Calculated properties

compound  symmetry  case  functional  Seebeck coefficient at 900 K (doping 1e+18 per cm³) [μV/K]  Seebeck coefficient at 900 K (doping 1e+19 per cm³) [μV/K]  Seebeck coefficient at 900 K (doping 1e+20 per cm³) [μV/K]  Seebeck coefficient at 900 K (doping 1e+21 per cm³) [μV/K]
ordered GeSe₀.₅S₁.₅  Cm  n-type conduction  HSE06+SOC  -577  -380  -197  -94